zero-dimensional perovskite Cs4PbBr6 (R-3c) was studied in B3LYP (remark: the highest polar mode's), where its ω_TO(Γ) equals 93.8 cm^-1.
Within GGA-PBE, F6GdK3 (P2_1/c) (remark: the highest polar mode's) is found to have an ω_TO(Γ) of 356 cm^-1.
As measured, BeO (P63mc) has a zone-centre TO phonon of 723 cm⁻¹ (wurtzite (bromellite), E1). Within B3LYP, wurtzite BeO (P63mc) (remark: the highest polar mode's) is found to have an ω_TO(Γ) of 719 cm^-1.